Simulation summary

Calculations on the MgPd3Sn(100) surface in Cmcm, orthorhombic with r²SCAN yield a surface energy per unit area of 1.08 J/m2.